Calculated properties

Crystal	Space group	System	Functional	WF [eV]	experiment
Ta4C3N	Pm-3m	(210)-oriented surface, top layer Ta2CN, then Ta2C2	DFT (r2SCAN)	3.5	-
alpha-gallium	-	(001)-oriented surface, top layer Ga, then Ga	DFT (r2SCAN)	4.2	Ga (Cmce): work function = 4.1 eV
RhCuGa2	Cmme	(001)-oriented surface, top layer 2 Cu, then Ga	DFT (r2SCAN)	4.4	-
Sc6GeTe5	C2/m	(010) surface, 6.1 Å film	HSEsol	3.2	-
Sc4AgAlSi4	P4/m	(130)-oriented surface	DFT (r2SCAN)	3.9	-
InSn3Sb	C2/m	(60-1)-oriented surface	r²SCAN+rVV10	4.4	-
AuGa	Pnma	(110)-oriented surface, 6.2 Å thick film	hybrid DFT (HSE06)	4.4	-
ordered AuIn0.5Ga0.5	P2_1/m	(001)-oriented surface, top layer In, then Au	DFT (r2SCAN)	4.2	-
Mn2VAl	Fm-3m	(100)-oriented surface, top layer 2 Mn, then VAl	DFT (r2SCAN)	3.7	-
SrOs3RhB4	P2	(101) surface	DFT (r2SCAN)	2.7	-
Pd2Au8Al	C2/m	(100) surface, 6.9 Å film	DFT-PBEsol	5.0	-
Cr3Si-type Nb3Sb	-	(210)-oriented surface	DFT-PBEsol	4.2	-
Sr2CaSi2N2	P21/m	(11-1) surface	DFT (r2SCAN)	2.1	-
Be2Sn2As3P	C2	(001)-oriented surface, top layer As, then Sn	DFT (r2SCAN)	4.6	-
TiCo3Ga2	P-3m1	(10-14) surface	DFT (r2SCAN)	4.6	-
Ti5TaC5	C2/m	(001)-oriented surface, top layer TiC, then C	DFT (r2SCAN)	3.8	-
Zr6GeSb	P-4	(110)-oriented surface	DFT (r2SCAN)	3.4	-
Sm2Zn6Ge3	P-62m	(11-21)-oriented surface, top layer a half layer of Zn, then 4 Zn	DFT (r2SCAN)	3.9	-
Ac3SiTe2	Fddd	(010)-oriented surface	r²SCAN+rVV10	2.8	-
Sr6Pd2Au	P-31m	(10-10)-oriented surface, top layer Sr2Au, then Sr2Pd	DFT (r2SCAN)	2.7	-
MgCuSn	F-43m	(111) surface, ending in Mg over Cu	DFT (r2SCAN)	2.9	-
kagome CoSn	-	(20-21)-oriented surface	DFT (r2SCAN)	4.4	-
CaNiIn4	Cmcm	(010)-oriented surface, top layer a half layer of In, then In	DFT (r2SCAN)	4.1	-
Fe3Co4Ge2	P-3m1	(0001) surface, ending in Ge over Co and Fe	DFT (r2SCAN)	4.9	-